DFT results

Formula	Symmetry	Functional	Remark	Result
W2SnS5Te	No. 8	optPBE-vdW	-	cell volume V 413.1 Å³; number of atoms in the cell 18; volume per atom 22.95 Å³
Rh3WO8	No. 71	r2SCAN	-	cell volume V (24 atoms) 257.0 Å³
PbSnS2	No. 166	PBEsol	-	cell volume V (hexagonal axes) 296.0 Å³; number of atoms in the cell 12
TaAgNiCu	No. 119	PBEsol	-	cell volume V (Z = 2) 111.4 Å³
NiCu5Sn2	Amm2	r2SCAN	-	cell volume V (Z = 2) 219.6 Å³
MgMo2N4	No. 194	r2SCAN	-	cell volume V 133.8 Å³; number of atoms in the cell 14
strontium pernitride	No. 139	PBE	-	cell volume V 92.94 Å³; number of atoms in the cell 6; volume per atom 15.49 Å³
CoCu2	I4/mmm	PBEsol	-	cell volume V (6 atoms) 66.23 Å³
ordered CdSe0.5Te0.5	No. 115	Stillinger-Weber (force field)	-	cell volume V (4 atoms) 122.9 Å³
ScOs2Ge2	No. 139	HSE06	-	cell volume V (10 atoms) 169.5 Å³; volume per atom 16.95 Å³
ordered YTe0.25Se0.75	No. 194	r2SCAN+rVV10	-	cell volume V 398.6 Å³; number of atoms in the cell 16
Sr2NiSi2O7	No. 113	PBE+U	-	cell volume V (Z = 2) 341.0 Å³
HfFe3Ge2	No. 194	r2SCAN	-	cell volume V (12 atoms) 172.0 Å³; volume per atom 14.33 Å³
manganese mononitride	No. 186	PBEsol	-	cell volume V 38.01 Å³; number of atoms in the cell 4
Sc3Ag4Ge2	P-62m	r2SCAN	-	cell volume V (Z = 1) 168.8 Å³
PbSiGe2	R3m	PET-OMat-S (machine-learned potential)	-	cell volume V (hexagonal axes) 327.7 Å³; number of atoms in the cell 12
LiMgTaO4	No. 74	r2SCAN	-	cell volume V (Z = 4) 316.4 Å³
GeBi2Te4	I-4m2	PBEsol	-	cell volume V (14 atoms) 453.4 Å³; volume per atom 32.38 Å³
MnS6F2	No. 12	LDA	not the ground state	cell volume V (18 atoms) 306.9 Å³; volume per atom 17.05 Å³
Ti3NiCu8	P-3m1	HSE06	-	cell volume V 156.1 Å³; number of formula units Z 1
Ag2Sn2Te3	R-3m	r2SCAN+rVV10	-	cell volume V (hexagonal axes, 21 atoms) 598.5 Å³; volume per atom 28.50 Å³
Pd4Si	No. 65	HSE06	-	cell volume V (10 atoms) 151.2 Å³
Na4SiSe4	No. 62	r2SCAN+rVV10	-	cell volume V (Z = 4) 914.8 Å³
Hf2Zr5InC6Sb	No. 156	r2SCAN	-	cell volume V 226.3 Å³; number of formula units Z 1; volume per atom 15.09 Å³